DFT results

We ran r2SCAN+U+rVV10 on Ni3(Se2O7)(SeO4)2 (Cmcm) (remark: the magnetic order is undecided) and found that its net magnetic moment is 2.00 μB per formula unit. When CaTi3O7 (P21/m) is calculated with r2SCAN meta-GGA, the net magnetic moment is 0.00 μB per formula unit. When CrPTa (P-62m, #189) is calculated with r2SCAN meta-GGA, the net magnetic moment is 0.00 μB per formula unit. When MgO₆Ta₂ (Pm-3, #200) is calculated with r2SCAN+rVV10, the net magnetic moment is 0.00 μB per formula unit. We ran r2SCAN+U on BeCr3O6 (Pmn21) and found that its net magnetic moment is 8.0 μB per formula unit. When NbAl2B6 (P6/mmm) is calculated with DFT (PBEsol), the net magnetic moment is 0.00 μB per formula unit. When Ge₂Na₃Te₆U (C2/m, #12) is calculated with r2SCAN+rVV10, the net magnetic moment is 0.00 μB per formula unit. When B₂KO₆V (Cm, #8) is calculated with r2SCAN meta-GGA, the net magnetic moment is 0.00 μB per formula unit. When cubic antiperovskite AuCa₃N is calculated with r2SCAN meta-GGA, the net magnetic moment is 0.00 μB per formula unit. We ran HSE06 hybrid DFT on CrCu₂O₂ (P-3m1, #164) (remark: not the ground state) and found that its net magnetic moment is 2.98 μB per formula unit. We ran r2SCAN meta-GGA on C₅S₇Sc₁₂ (P-31m, #162) and found that its net magnetic moment is 0.00 μB per formula unit. When Mg₂Na₂Ru₃Zr₄ (I4/mmm, #139) is calculated with r2SCAN meta-GGA (remark: the magnetic order is undecided), the net magnetic moment is 0.00 μB per formula unit.